formula	space group	method	remark	result
NiCoHfSi$_3$	R3m, No. 160	r2SCAN	-	unit cell volume (hexagonal axes, 18 atoms) 258.8 Å³
FeAsSe	P2$_1$/c, No. 14	r2SCAN	-	unit cell volume (Z = 4) 188.3 Å³
Ru$_4$TaTi	F$\bar{4}$3m, No. 216	PBE	-	unit cell volume 370.4 Å³; number of formula units Z 4
MoLiRb$_2$F$_6$	Fm$\bar{3}$m, No. 225	PBEsol	-	unit cell volume 573.8 Å³; number of formula units Z 4
CdZnSi2As4	I-4	HSE06	-	unit cell volume 365.2 Å³; number of formula units Z 2
PtTe	R3m, No. 160	HSE06	-	unit cell volume (hexagonal axes) 399.7 Å³; number of atoms in the cell 18; volume per atom 22.21 Å³
Co$_2$CaCO	Fmmm, No. 69	PBE	-	unit cell volume (Z = 8) 583.4 Å³; volume per atom 14.59 Å³
InTl$_2$I$_3$	Cmmm, No. 65	MACE-MPA-0 (machine-learned potential)	-	unit cell volume (Z = 2) 472.4 Å³
InLuRbF$_7$	Cc, No. 9	r2SCAN	-	unit cell volume 610.8 Å³; number of atoms in the cell 40
CuBa$_2$TeSe$_6$	I4/m, No. 87	r2SCAN	-	unit cell volume 574.8 Å³; number of formula units Z 2; volume per atom 28.74 Å³
Au$_8$CuCo	Cmmm, No. 65	r²SCAN+rVV10	not the ground state	unit cell volume 323.1 Å³; number of atoms in the cell 20
Ru$_3$Ti$_5$	Im$\bar{3}$m, No. 229	r2SCAN	-	unit cell volume (16 atoms) 239.7 Å³
Al$_2$In$_2$PAs$_3$	R3m, No. 160	PBEsol	-	unit cell volume (hexagonal axes) 593.9 Å³; number of formula units Z 3; volume per atom 24.75 Å³
Li2GaPTe	P4/mmm	PET-OMAD-S (machine-learned potential)	-	unit cell volume 98.23 Å³; number of formula units Z 1
KZnN$_2$H$_4$F	Cmcm, No. 63	HSE06	-	unit cell volume (36 atoms) 490.7 Å³; volume per atom 13.63 Å³
C15 Rh$_2$La	Fd$\bar{3}$m, No. 227	r2SCAN	-	unit cell volume (Z = 8) 449.5 Å³